Simulation summary

HSE06 + SOC predicts that electrons in ZnTa2N4 (Fd-3m) has a Seebeck coefficient at 300 K (doping 1e+18 per cm³) of -379 μV/K, a Seebeck coefficient at 300 K (doping 1e+19 per cm³) of -191 μV/K and a Seebeck coefficient at 300 K (doping 1e+20 per cm³) of -60 μV/K.
r2SCAN + SOC gives electrons in NaSr2IO6 (P21/c) a Seebeck coefficient at 300 K (doping 1e+18 per cm³) of -434 μV/K, a Seebeck coefficient at 300 K (doping 1e+19 per cm³) of -242 μV/K, a Seebeck coefficient at 300 K (doping 1e+20 per cm³) of -86 μV/K and a Seebeck coefficient at 300 K (doping 1e+21 per cm³) of -22 μV/K.
r2SCAN + SOC predicts that holes in YIn3S6 (P21/m) has a Seebeck coefficient at 300 K (doping 1e+18 per cm³) of 610 μV/K, a Seebeck coefficient at 300 K (doping 1e+19 per cm³) of 412 μV/K, a Seebeck coefficient at 300 K (doping 1e+20 per cm³) of 219 μV/K and a Seebeck coefficient at 300 K (doping 1e+21 per cm³) of 49 μV/K.
HSE06 + SOC predicts that holes in lead hexafluorozirconate (Cmme, No. 67) has a Seebeck coefficient at 300 K (doping 1e+18 per cm³) of 571 μV/K, a Seebeck coefficient at 300 K (doping 1e+19 per cm³) of 375 μV/K, a Seebeck coefficient at 300 K (doping 1e+20 per cm³) of 199 μV/K and a Seebeck coefficient at 300 K (doping 1e+21 per cm³) of 80 μV/K.
HSE06 + SOC predicts that holes in La2ZnO4 (Pnma, No. 62) has a Seebeck coefficient at 300 K (doping 1e+18 per cm³) of 680 μV/K, a Seebeck coefficient at 300 K (doping 1e+19 per cm³) of 482 μV/K, a Seebeck coefficient at 300 K (doping 1e+20 per cm³) of 288 μV/K and a Seebeck coefficient at 300 K (doping 1e+21 per cm³) of 120 μV/K.
HSE06 hybrid DFT gives holes in DyCu4In (F-43m, No. 216) a Seebeck coefficient at 300 K (doping 1e+18 per cm³) of 15 μV/K, a Seebeck coefficient at 300 K (doping 1e+19 per cm³) of 19 μV/K, a Seebeck coefficient at 300 K (doping 1e+20 per cm³) of 46 μV/K and a Seebeck coefficient at 300 K (doping 1e+21 per cm³) of 73 μV/K.